When Tl2AgCuS2 (Ibam) is calculated with r2SCAN+rVV10, the density-of-states mass md* for holes is 2.3 m_e, the hole effective density of states (Nv) at 300 K is 8.7e+19 per cm³ and the energy separation between the two highest valence bands is 0.55 eV. We ran r²SCAN on ZrTi4Se8 (R-3m) and found that its plasma frequency ωp is 2.30 eV, its vF,rms is 3.06 ×10⁵ m/s, its ρ·λ is 32.5 ×10⁻¹⁶ Ω m², its minimum plasma energy ħω_p is 1.64 eV, its maximum plasma energy ħω_p is 2.57 eV and its resistivity × MFP along the best axis is 26.5 ×10⁻¹⁶ Ω m². When P4/nmm LaOF(001) on Im-3m Fe(100) is calculated with r2SCAN+rVV10 (remark: this method missed its lab check), the bulk static dielectric constant of the film material along the film normal is 10.7 and the high-frequency relative permittivity ε∞ of the film's bulk crystal along the interface normal is 3.15. When Ag3MnBr2F6 (C2/m) is calculated with r2SCAN+U, the bulk resistivity times mean free path along the axis where the product is largest is 101 ×10⁻¹⁶ Ω m² and the spin polarisation of the current is 42 %. We ran LDA on B2 cobalt monosilicide (spins ferromagnetic) and found that its calculated VBM–CBM gap is 0.00 eV. We ran r²SCAN on K3P (P63/mmc) (+3.6% biaxial strain in the (0001) plane) and found that its strain-induced change in total energy is 10.34 meV/atom and its average in-plane normal stress (+ tensile, − compressive) is 1.250 GPa. When Ti2CoIr2CuGa2 (P-4m2) is calculated with r²SCAN, the density of states at the Fermi level is 0.55 per eV per atom. When bromine replacing selenium in α-tin selenide (Pnma) (in the growth that favours it most) is calculated with r2SCAN+rVV10 with HSE06 band edges, the formation energy at the VBM for charge state +1 is -0.26 eV and the formation energy at the VBM for charge state 0 is 0.78 eV. When SrMnPF (P4/nmm) is calculated with r²SCAN, the maximum atomic magnetic moment μ_max is 3.74 Bohr magnetons, the saturation magnetisation μ_0M_s is 0.00 T and the ferromagnetic stabilization energy relative to the lowest competing magnetic order is -559 meV per magnetic atom. We ran HSE06 on magnesium replacing aluminum in Rb2NaAl6F21 (C2) (site 4c at 0.19 0.72 0.31) (remark: further charges may be stable; By its imaginary polar vibration the perfect crystal would distort at 0 K, and these numbers are for the undistorted form) and found that its acceptor ionization energy (0/1−) is 1.35 eV and its (0/1−) acceptor level below the conduction band is 8.22 eV. When lead indium tantalate (Pb2InTaO6) (C2/m) is calculated with r²SCAN, the Vzz at the Pb nucleus is -7.17 ×10²¹ V/m², the quadrupole asymmetry parameter for lead is 0.41, the Vzz at the In nucleus is 2.39 ×10²¹ V/m², the quadrupole asymmetry parameter for indium is 1, the magnitude of CQ(In) is 44.7 MHz and the maximum indium nuclear quadrupole resonance (NQR) frequency is 6.80 MHz. We ran r2SCAN + SOC on n-type carriers in Sc2Rh5SiB2 (P4/mbm) (remark: The undoped crystal's own electrons and holes change the coefficient by 10 μV/K or more up to 10²¹ per cm³ at 300 K, up to 10²¹ at 600 K and up to 10²¹ at 900 K, and the second set's often at heavier doping and lower temperature too. Those values hang on the overlap, and on giving electrons and holes the same relaxation time. r2SCAN can close a real gap. HSE06 gives these bands no gap) and found that its S at carrier concentration 1e+18 cm⁻³ and T = 900 K is -32 μV/K, its S at carrier concentration 1e+19 cm⁻³ and T = 900 K is -32 μV/K, its S at carrier concentration 1e+20 cm⁻³ and T = 900 K is -31 μV/K and its S at carrier concentration 1e+21 cm⁻³ and T = 900 K is -27 μV/K. When BaPd2SnS4 (I-42m) is calculated with r²SCAN, the C11 is 120 GPa, the C12 is 80.8 GPa, the C13 is 40.9 GPa, the C33 is 69.5 GPa, the C44 is 17.6 GPa and the C66 is 37.7 GPa. We ran r2SCAN+rVV10 on Ga3CrTe6 (R-3m) and found that its density ρ is 5.99 g/cm^3, its energy relative to competing phases is 112 meV/atom, its cohesive energy is 3.08 eV/atom and its density of states at the Fermi level is 0.48 per eV per atom. When lithium replacing zinc in AgZn2AlS4 (I-42m) is calculated with r2SCAN with HSE06 band edges, the acceptor ionization energy (0/1−) is 0.70 eV and the (0/1−) acceptor level below the conduction band is 2.39 eV. When YScMo2C3 (Cm) is calculated with r²SCAN, the occupied C 2p band centre relative to EF is -3.71 eV. We ran r²SCAN on VPd4Zn (P4/mmm) and found that its average volume per atom is 14.4 Å³ per atom. We ran r2SCAN + SOC on Ag3ZrF7 (Cm) and found that its spin splitting of the valence band is 43 meV and its spin-orbit-induced spin splitting in the conduction band is 0.00 meV. We ran HSE06 on a (100) thin film of RuRh8 (about 8 Å thick ({110} on the underlying cubic axes), with Co for the outermost Rh) (remark: doubtful) and found that its average DOS within approximately ±0.2 eV of the Fermi level is 0.489 states/eV per atom. When ScAm2NbO7 (Imma) is calculated with r²SCAN, the electron effective mass along b is 7.6 m_e, the me*[100] is 15 m_e and the electron mass parallel to the c-axis is 42 m_e. We ran G₀W₀@r2SCAN on AlSbO3 (R-3) and found that its calculated G0W0 band gap is 4.99 eV. When SbSeS5 (P1) is calculated with r2SCAN+rVV10, the formation energy from the elements is -0.01 eV/atom. When C13H15NO3 (P-1) is calculated with r2SCAN+rVV10, the electron effective mass m* is 40.00 m_e. We ran r²SCAN on Cs2GeP4O13 (P-1) and found that its C44 is 8.8 GPa, its C55 is 22.6 GPa, its C66 is 29.1 GPa, its C14 is 4.9 GPa, its C15 is -9.4 GPa and its C16 is -12.8 GPa. We ran r2SCAN + SOC on n-type carriers in spinel zirconium(IV) nitride (remark: The undoped crystal's own electrons and holes change the coefficient by 10 μV/K or more up to 10¹⁸ per cm³ at 900 K, and the second set's often at heavier doping and lower temperature too. Those values hang on the gap, and on giving electrons and holes the same relaxation time. r2SCAN usually makes a gap too narrow. HSE06 gives these bands a gap of 1.59 eV) and found that its S at carrier concentration 1e+18 cm⁻³ and T = 300 K is -425 μV/K, its S at carrier concentration 1e+19 cm⁻³ and T = 300 K is -232 μV/K, its S at carrier concentration 1e+20 cm⁻³ and T = 300 K is -82 μV/K and its S at carrier concentration 1e+21 cm⁻³ and T = 300 K is -23 μV/K. When ScAl(BO3)2 (R-3) is calculated with r²SCAN, the density ρ is 3.53 g/cm^3, the energy relative to competing phases is 2 meV/atom and the cohesive energy is 6.82 eV/atom. When Zr3Pd2Al (P4/mmm) is calculated with r²SCAN, the volume-specific absorption cross-section σ_abs/V of a small sphere in H₂O (400–700 nm) is 18 μm²/μm³ and the volume-specific absorption cross-section σ_abs/V of a small sphere in H₂O (700–1350 nm) is 5.2 μm²/μm³. When Ba2SrMgSe4 (P2/m) is calculated with r²SCAN, the average volume per atom is 31.0 Å³ per atom. When Ag2MnSnS4 (I-42m) (at 300 K) is calculated with r²SCAN, the κ_lat is 0.98 W/m·K, the lattice thermal conductivity κ_pure of isotopically pure material is 0.99 W/m·K, the lattice contribution to the thermal conductivity with 100 nm grains is 0.81 W/m·K, the phononic thermal diffusivity is 0.60 mm²/s, the isochoric volumetric heat capacity is 1.63 MJ/(m³ K) and the anharmonic phonon linewidth as a percentage of phonon frequency (weighted by heat capacity) is 4.6. When Al4InGa3N8 (Cm) is calculated with SevenNet-l3i5+D3(BJ) (machine-learned potential), the formation energy from the elements is -0.96 eV/atom. When ZnBeGe2N4 (I-4) is calculated with r²SCAN, the calculated VBM–CBM gap is 2.91 eV. When cadmium oxalate (CdC2O4) (P2_1/c) is calculated with r2SCAN shifted to the HSE06 gap, the RI (long-wavelength limit) is 1.72, the ε∞ is 2.95, the n(589 nm) is 1.74, the birefringence in the long-wavelength limit is 0.296, the optical birefringence at 589 nm is 0.311 and the Abbe number is 46.